DFT results

- PbZn5 (R32, rhombohedral): PET-OMAD-S (machine-learned potential) unit cell volume (hexagonal axes, 18 atoms) 327.2 Å³
- potassium phosphide (K3P) (P63/mmc, hexagonal): r2SCAN+rVV10 conventional cell volume 273.3 Å³, number of atoms in the cell 8
- WNi6Ag (P4/mmm): DFT-r2SCAN unit cell volume (8 atoms) 94.56 Å³
- IrCaSr2O6 (Fm-3m, cubic): DFT-r2SCAN unit-cell volume (40 atoms) 555.6 Å³, volume per atom 13.89 Å³
- KBiS2 (R-3m): DFT-r2SCAN volume of the conventional unit cell (hexagonal axes, Z = 3) 327.5 Å³
- GaAlZnSiAs4 (I-4, tetragonal): rVV10 unit-cell volume (Z = 2) 371.9 Å³
- B11 AgTi (P4/nmm, tetragonal): rVV10 conventional cell volume (4 atoms) 70.55 Å³, volume per atom 17.64 Å³
- Al2GaPSb2 (P3m1, trigonal): DFT (LDA) conventional cell volume 152.4 Å³, number of formula units Z 1, volume per atom 25.41 Å³
- GaAl3N3P (P3m1): MACE-MPA-0 (machine-learned potential) unit-cell volume 102.0 Å³, number of formula units Z 1, volume per atom 12.75 Å³
- (AsH3)(H2S)3(As4S4)4 (P1): r2SCAN+rVV10 cell volume (Z = 1) 1014 Å³
- Mo2CGe (P-6m2, hexagonal): DFT-r2SCAN conventional cell volume (Z = 1) 51.69 Å³
- zinc-blende InP (F-43m): PET-MAD-S 1.6 (machine-learned potential) unit cell volume 205.8 Å³, number of formula units Z 4
- Ag3In (Cmmm): DFT-PBE unit-cell volume (Z = 2) 158.0 Å³
- Pt5IrMo2 (Amm2, orthorhombic): PET-OMat-S (machine-learned potential) cell volume 245.9 Å³, number of atoms in the cell 16, volume per atom 15.37 Å³
- Ni3NaK2O6 (P2/m, monoclinic): r2SCAN+U volume of the conventional unit cell 157.4 Å³, number of atoms in the cell 12, volume per atom 13.12 Å³
- InGa3N4 (R3m): r2SCAN+D3(BJ)-ATM volume of the unit cell (hexagonal axes) 295.4 Å³, number of formula units Z 3
- RhIrMoAl (Pmmm, orthorhombic): DFT (LDA) unit-cell volume 56.06 Å³, number of atoms in the cell 4
- rubidium oxide (Rb2O) (P21/c, monoclinic): r2SCAN+rVV10 volume of the conventional unit cell 298.6 Å³, number of formula units Z 4
- SmRbTe2 (R-3m, rhombohedral): r2SCAN+rVV10 volume of the unit cell (hexagonal axes) 458.3 Å³, number of formula units Z 3
- BaAlCuS3 (Cmcm): DFT-PBEsol volume of the conventional unit cell 471.5 Å³, number of atoms in the cell 24
- AlGaLi2O4 (I-4, tetragonal): DFT-HSE06 unit cell volume 166.6 Å³, number of formula units Z 2
- KZn2BO3Cl2 (R32, rhombohedral): DFT-r2SCAN volume of the unit cell (hexagonal axes) 559.4 Å³, number of formula units Z 3
- Mg2NaRbF6 (P4mm, tetragonal): DFT-r2SCAN cell volume V 126.5 Å³, number of atoms in the cell 10, volume per atom 12.65 Å³
- B1 aluminum nitride: AFQMC unit-cell volume (8 atoms) 66.33 Å³, volume per atom 8.292 Å³